Simulation summary

With r2SCAN+U, we obtain for PuYCsBr6 (space group No. 163) a net magnetic moment of 6.00 μB per formula unit. With r2SCAN0, we obtain for boron phosphate (space group No. 7) a net magnetic moment of 0.00 μB per formula unit. With r2SCAN meta-GGA, we obtain for Sc2Hf4Si3 (space group I4/mcm) a net magnetic moment of 0.6 μB per formula unit. Calculations on Sc5Co4Al (space group P4/mmm) with r2SCAN meta-GGA yield a net magnetic moment of 0.00 μB per formula unit. With HSE12s, we obtain for ZnRh3Cr2 (space group No. 123) (remark: another spin order may be lower) a net magnetic moment of 6.33 μB per formula unit. With r2SCAN meta-GGA, we obtain for W3Al4N8 (space group No. 194) a net magnetic moment of 0.00 μB per formula unit. Calculations on NaMoCs2F6 (space group No. 225) with HSE06 hybrid DFT (remark: other calculations of this phase find no net moment) yield a net magnetic moment of 3.0 μB per formula unit. With r2SCAN+rVV10, we obtain for Sc3YTe6 (space group No. 43) a net magnetic moment of 0.00 μB per formula unit. With HISS, we obtain for Co2MnCrZr2 (space group No. 63) (remark: doubtful: it relaxed to a cell whose proportions differ from the given one's by over 8%; another spin order may be lower) a net magnetic moment of 9.80 μB per formula unit. Calculations on luzonite-type Ga3InAs4 with HSE06+D3 yield a net magnetic moment of 0.00 μB per formula unit. With AM05, we obtain for Cu3NiO6 (space group No. 65) a net magnetic moment of 1.35 μB per formula unit. With r2SCAN meta-GGA, we obtain for Cd2CaP2 (space group No. 164) a net magnetic moment of 0.00 μB per formula unit. With r2SCAN+rVV10, we obtain for Cu2InBSe4 (space group I-4) a net magnetic moment of 0.00 μB per formula unit. Calculations on Al2CaSbSe4 (space group No. 164) with r2SCAN+rVV10 yield a net magnetic moment of 0.00 μB per formula unit. With DFT (PBEsol), we obtain for Heusler MnCo2Si (space group No. 225) a net magnetic moment of 5.0 μB per formula unit. Calculations on hydroxylherderite (CaBePO5H) with r2SCAN meta-GGA yield a net magnetic moment of 0.00 μB per formula unit. Calculations on VFeTe2 (space group No. 53) with r2SCAN+rVV10 (remark: the magnetic order is undecided) yield a net magnetic moment of 0.00 μB per formula unit. With DFT (PBEsol), we obtain for Ni9Pt2Mn (space group No. 164) (remark: another spin order may be lower) a net magnetic moment of 9.61 μB per formula unit. Calculations on Pd9SrSb2P3 (space group No. 189) with r2SCAN meta-GGA yield a net magnetic moment of 0.00 μB per formula unit. With DFT-LDA, we obtain for CrTi2S2Se4 (space group No. 156) (remark: another spin order may be lower) a net magnetic moment of 2.13 μB per formula unit. With DFT-LDA, we obtain for GaCo2FeTi2 (space group No. 63) (remark: another spin order may be lower) a net magnetic moment of 1.90 μB per formula unit. With r2SCAN meta-GGA, we obtain for ZnSrAsF (space group No. 129) a net magnetic moment of 0.00 μB per formula unit. With rev-vdW-DF2, we obtain for Pm2SCl2 (space group No. 166) (remark: 4f moments left out) a net magnetic moment of 0.00 μB per formula unit. Calculations on Al2Co3Rh3 (space group No. 6) with HSEsol (remark: another spin order may be lower) yield a net magnetic moment of 6.63 μB per formula unit.